DFT results

We ran r2SCAN+U on NaPu4Br10 (I4/m) and found that its worst-axis ρ_0λ is 187 ×10⁻¹⁶ Ω m² and its degree of spin polarization of the current is 100 %.

We ran r2SCAN on TaPd8Al2 (Immm) and found that its worst-axis ρ_0λ is 26.0 ×10⁻¹⁶ Ω m².

When Ni3PtO6 (P21/c) is calculated with r2SCAN+U, the worst-axis ρ_0λ is 64.0 ×10⁻¹⁶ Ω m² and the degree of spin polarization of the current is 100 %.

When AgNiSb2 (P-3m1) is calculated with r2SCAN, the worst-axis ρ_0λ is 23.5 ×10⁻¹⁶ Ω m².